Calculated properties

| Formula | Theory | Remark | Result |
|---|---|---|---|
| amorphous Al70Ba24B6 oxynitride with 49% N | r2SCAN with HSE06's shift | a learned potential made the glass | computed Eg (Tauc) 3.651 eV; real part of the refractive index at 633 nm 1.918 |
| amorphous Hf68La32 oxynitride with 49% N | r2SCAN with HSE06's shift | a learned potential made the glass | computed Eg (Tauc) 3.241 eV; real part of the refractive index at 633 nm 2.382 |
| glassy ZrTiWOx (Zr:Ti:W = 50:33:17) | r2SCAN with HSE06's shift | a learned potential made the glass | computed Eg (Tauc) 4.08 eV; real part of the refractive index at 633 nm 2.233 |
| amorphous Y65Zr35 oxide | r2SCAN with HSE06's shift | a learned potential made the glass | computed Eg (Tauc) 5.282 eV; real part of the refractive index at 633 nm 2.056 |
| glassy Hf-Zr-Sc-O-N (cation ratio Hf:Zr:Sc = 61:30:9, N/(N+O) = 0.18) | r2SCAN with HSE06's shift | a learned potential made the glass | computed Eg (Tauc) 3.802 eV; real part of the refractive index at 633 nm 2.277 |
| amorphous Ge32Te68 | r2SCAN with HSE06's shift | a learned potential made the glass; this method failed a lab check: Tauc gap, between like materials | computed Eg (Tauc) 0.479 eV |
| amorphous Al61Ta30Zr9 oxide | r2SCAN with HSE06's shift | a learned potential made the glass | computed Eg (Tauc) 4.959 eV; real part of the refractive index at 633 nm 1.908 |
| amorphous Hf33Ta30Al27La10 oxide | r2SCAN with HSE06's shift | a learned potential made the glass | computed Eg (Tauc) 4.976 eV; real part of the refractive index at 633 nm 2.015 |
| glassy Si-Ca-O-N (cation ratio Si:Ca = 61:39, N/(N+O) = 0.09) | r2SCAN with HSE06's shift | a learned potential made the glass | computed Eg (Tauc) 6.003 eV; real part of the refractive index at 633 nm 1.638 |